Task: estimate the DFT (r2SCAN) result for La2YSn7 in Cmmm.
Answer: volume of the unit cell (20 atoms) 565.2 Å³